Computed values

compound & space group & method & result \\
\hline
tetragonal PdAu2 & I4/mmm & r2SCAN & elastic shear modulus 28.0 GPa; Young modulus 79.5 GPa; Poisson ratio 0.42; crystal density 16.7 g/cm³; bulk modulus B 163 GPa; A^U 3.6 \\
orthorhombic La4N2S3 & Pnnm & r2SCAN & elastic shear modulus 30.6 GPa; Young modulus 78.0 GPa; Poisson ratio 0.28; crystal density 5.25 g/cm³; bulk modulus B 42.8 GPa; A^U 3.0 \\
monoclinic RbRaNbS4 & P21/m & r2SCAN+rVV10 & average QTAIM atomic volume of Rb 29.0 Å3; average QTAIM atomic volume of Ra 31.0 Å3; average QTAIM atomic volume of Nb 14.2 Å3; average QTAIM atomic volume of S 36.3 Å3 \\
monoclinic NaPb2LaSe4 & P2/m & r2SCAN shifted to the HSE06 gap + spin-orbit coupling & static refractive index n(0) 3.02; ion-clamped dielectric constant 9.14; real refractive index (589 nm) 3.66; Δn (long-wavelength limit) 0.142; birefringence at 589 nm 0.335; direct absorption onset at α = 1 μm⁻¹ 1.71 eV \\